Simulation summary

LaNi₄Si₂ in No. 140; r2SCAN+rVV10; conventional cell volume 386.2 Å³; number of atoms in the cell 28
Ce₂Ni₃ZnSi₄ in No. 115; r2SCAN; conventional cell volume 158.9 Å³; number of atoms in the cell 10
CdMnTe₂ in No. 160; PBE (remark: not the ground state); conventional cell volume (hexagonal axes, Z = 3) 409.0 Å³
Na₃AgCl₃Br in No. 221; r2SCAN+D3(BJ)-ATM; conventional cell volume (8 atoms) 178.5 Å³
NaBiOTe in No. 129; SevenNet-l3i5 (machine-learned potential); conventional cell volume 183.1 Å³; number of atoms in the cell 8; volume per atom 22.89 Å³
Mn₂PtPd₃Ni₆ in No. 25; PBE; conventional cell volume 155.3 Å³; number of atoms in the cell 12
Mg₄Mo₂O₉ in No. 15; HSEsol; conventional cell volume 622.2 Å³; number of formula units Z 4
SnO₂ in No. 152; PBEsol; conventional cell volume 148.1 Å³; number of atoms in the cell 9
CaYAuIn in No. 99; r2SCAN; conventional cell volume 101.9 Å³; number of formula units Z 1; volume per atom 25.47 Å³
NiAg in No. 166; PBEsol; conventional cell volume (hexagonal axes) 81.18 Å³; number of atoms in the cell 6; volume per atom 13.53 Å³
SrPb4Se4S in Immm; PBEsol; conventional cell volume (20 atoms) 563.4 Å³; volume per atom 28.17 Å³
MgIr4Zn2Ga in P4/mmm; r2SCAN; conventional cell volume 110.7 Å³; number of atoms in the cell 8